PBEsol+DMFT run on Ti2Y in R-3m, No. 166, same cell size and shape as YSc2 finished: electronic specific-heat coefficient γ = 17.004 mJ/(mol K²)
PBEsol+DMFT run on CoCrMn2 in Fm-3m, No. 225, (110) in-plane biaxial strain of +0.8% finished: electronic specific-heat coefficient γ = 97.60 mJ/(mol K²)
PBEsol+DMFT run on MgFeIrSn in F-43m finished: electronic specific-heat coefficient γ = 23.324 mJ/(mol K²)
PBEsol+DMFT run on CHf2NNb2 in Cmmm, No. 65 finished: electronic specific-heat coefficient γ = 7.206 mJ/(mol K²)
PBEsol+DMFT run on Na2NiO2 in R-3m finished: electronic specific-heat coefficient γ = 19.150 mJ/(mol K²)
PBEsol+DMFT run on CoMn2V3 in P4/mmm, No. 123 finished: electronic specific-heat coefficient γ = 37.140 mJ/(mol K²)
PBEsol+DMFT run on ordered Ta0.5Nb0.5Cr2 in I-4m2, No. 119 finished: electronic specific-heat coefficient γ = 9.888 mJ/(mol K²)
PBEsol+DMFT run on Pd5Ta in Cmmm, No. 65, (010)-plane biaxial strain: +2.4%, cell clamped out of plane finished: electronic specific-heat coefficient γ = 6.858 mJ/(mol K²)
PBEsol+DMFT run on Ni9ZnSb2 in I4/mmm, I4/mmm order with 56% unlike pairs finished: electronic specific-heat coefficient γ = 28.33 mJ/(mol K²)
PBEsol+DMFT run on Co5IrSc6 in Cmmm, No. 65 finished: electronic specific-heat coefficient γ = 18.71 mJ/(mol K²)
PBEsol+DMFT run on Pd2SiY in P63/mmc, No. 194, (10-10) facet, d_slab = 11.0 Å finished: electronic specific-heat coefficient γ = 5.188 mJ/(mol K²)
PBEsol+DMFT run on Ni5Pt in P-6m2, No. 187, (0001) in-plane biaxial strain of -0.75% finished: electronic specific-heat coefficient γ = 148.14 mJ/(mol K²)
PBEsol+DMFT run on Rh3Ru in P-6m2, No. 187 finished: electronic specific-heat coefficient γ = 14.972 mJ/(mol K²); vs measured: Rh0.75Ru0.25 (alloy, Fm-3m): Sommerfeld coefficient = 4.385 mJ/(mol K²) (low-temperature specific heat)
PBEsol+DMFT run on NbMoMgC in P-3m1 finished: electronic specific-heat coefficient γ = 8.028 mJ/(mol K²)
PBEsol+DMFT run on Co2Ni4Zr in I4/mmm, No. 139, (101) facet, d_slab = 11.0 Å finished: electronic specific-heat coefficient γ = 77.70 mJ/(mol K²)
PBEsol+DMFT run on Ba2Ge4Ni2SbSn in Amm2, No. 38 finished: electronic specific-heat coefficient γ = 9.38 mJ/(mol K²)